Simulation summary

[r2SCAN meta-GGA] AlGaZnF6 (P312, no. 149): entropy of lattice vibrations at 50 K = 33.3 J/(mol K), entropy of lattice vibrations at 100 K = 81.9 J/(mol K), entropy of lattice vibrations at 200 K = 170.1 J/(mol K), entropy of lattice vibrations at 298 K = 238.5 J/(mol K), entropy of lattice vibrations at 600 K = 379.8 J/(mol K), entropy of lattice vibrations at 1000 K = 491.4 J/(mol K)
[r2SCAN+rVV10] Ba2CsBr5 (P2_1/c, no. 14): entropy of lattice vibrations at 50 K = 89.6 J/(mol K), entropy of lattice vibrations at 100 K = 196.0 J/(mol K), entropy of lattice vibrations at 200 K = 324.8 J/(mol K), entropy of lattice vibrations at 298 K = 403.2 J/(mol K), entropy of lattice vibrations at 600 K = 541.6 J/(mol K), entropy of lattice vibrations at 1000 K = 643.2 J/(mol K)
[r2SCAN meta-GGA] half-Heusler PdScSb: entropy of lattice vibrations at 50 K = 9.3 J/(mol K), entropy of lattice vibrations at 100 K = 33.9 J/(mol K), entropy of lattice vibrations at 200 K = 74.7 J/(mol K), entropy of lattice vibrations at 298 K = 102.3 J/(mol K), entropy of lattice vibrations at 600 K = 153.3 J/(mol K), entropy of lattice vibrations at 1000 K = 191.1 J/(mol K)
[r2SCAN meta-GGA] kyawthuite (bismuth antimonate) (BiSbO4): entropy of lattice vibrations at 50 K = 11.4 J/(mol K), entropy of lattice vibrations at 100 K = 35.4 J/(mol K), entropy of lattice vibrations at 200 K = 84.6 J/(mol K), entropy of lattice vibrations at 298 K = 126.0 J/(mol K), entropy of lattice vibrations at 600 K = 215.4 J/(mol K), entropy of lattice vibrations at 1000 K = 288.6 J/(mol K)